Tl6Se2S [C2/m] by r²SCAN+rVV10 shifted to the HSE06 gap -> zero-frequency electronic refractive index 3.61, clamped-ion dielectric permittivity ε(∞) 13.0, optical constant n at 589 nm 4.76, long-wavelength Δn 0.154, birefringence (λ = 589 nm) 0.375, direct absorption edge (α = 1 μm⁻¹) 1.32 eV